Formula	Symmetry	Theory	Result
Th3P4-type La3Se4	-	PBEsol	unit cell volume 716.2 Å³; number of atoms in the cell 28
SiBPN4	R3	r2SCAN	unit cell volume (hexagonal axes) 246.1 Å³; number of atoms in the cell 21
Li2YbYF8	I-4	PBEsol	unit cell volume (Z = 2) 276.7 Å³
HfZr3CN3	P4/mmm	MS2	unit cell volume 96.36 Å³; number of atoms in the cell 8
SbF3	P63	r2SCAN+D3	unit cell volume 136.5 Å³; number of formula units Z 2
AuCu3-type Pd3Y	-	rev-vdW-DF2	unit cell volume (Z = 1) 69.06 Å³
niobium rhenium carbide (NbRe2C2)	R-3m	r2SCAN	unit cell volume (hexagonal axes, 15 atoms) 172.5 Å³
BeB2O4	Pna2_1	r2SCAN	unit cell volume (28 atoms) 197.4 Å³; volume per atom 7.050 Å³
Cd2MgF6	P-3m1	WC	unit cell volume 108.3 Å³; number of formula units Z 1
TaSiAs	P3_112	rev-vdW-DF2	unit cell volume (9 atoms) 141.5 Å³
Al6Mg6Ge4S19	Pm	r2SCAN+rVV10	unit cell volume (70 atoms) 1473 Å³
Al2Zn3S5Se	R3	PBEsol	unit cell volume (hexagonal axes, 33 atoms) 684.8 Å³
copper iron chloride (CuFe2Cl8)	C2/m	r2SCAN+U+rVV10	unit cell volume 543.6 Å³; number of formula units Z 2; volume per atom 24.71 Å³
Ca2Ti2S3O3	Fmm2	PBEsol	unit cell volume (40 atoms) 623.1 Å³
lead iron vanadium oxide (Pb2FeVO6)	Amm2	r2SCAN+U	unit cell volume 507.2 Å³; number of formula units Z 4
In3GaAs3P	P4/mmm	BEEF-vdW	unit cell volume 181.6 Å³; number of formula units Z 1
Bi2Sb2SeTe5	Pm	rev-vdW-DF2	unit cell volume (10 atoms) 328.9 Å³; volume per atom 32.89 Å³
Al2MgO4 spinel	Fd-3m	rigid-ion Morse (force field)	unit cell volume 525.9 Å³; number of formula units Z 8
NbTa5C2N4	Imm2	PET-OMat-S (machine-learned potential)	unit cell volume 282.2 Å³; number of formula units Z 2
MgCd2ZnSe4	P-42m	HSE06	unit cell volume 214.0 Å³; number of formula units Z 1
indium aluminum oxide (InAlO3)	P6_3/mmc	SevenNet-l3i5 (machine-learned potential)	unit cell volume (Z = 2) 112.7 Å³
magnesium nickel selenide (MgNiSe2)	Cm	PBE	unit cell volume 540.3 Å³; number of atoms in the cell 24
Hf3S2	I4/mmm	r2SCAN+D3(BJ)	unit cell volume 184.1 Å³; number of formula units Z 2; volume per atom 18.41 Å³
zirconium tantalum nitride (Zr7TaN8)	Fm-3m	r2SCAN	unit cell volume (Z = 4) 758.4 Å³